Computed values

DFT (r2SCAN) gives Al5 Mn8 V11 (space group C2/m) a largest local moment of 3.02 Bohr magnetons, a magnetization of 0.54 T and an abs(P(E$_{F}$)) of 23 %.